Calculated properties

Sr₂Sn(100) [Pnma] deposited on Ta₂O₅(100) [C2/c] by r2SCAN+rVV10 → work of separation W_sep 1.02 J m-2, minimum interfacial distance 2.46 Å, interface dipole potential step ΔV -2.00 eV
ZrSi₂(010) [Cmcm] deposited on InSe(0001) [P6₃/mmc] by r2SCAN+rVV10 (remark: this method failed a lab check: work of separation) → work of separation W_sep 1.22 J m-2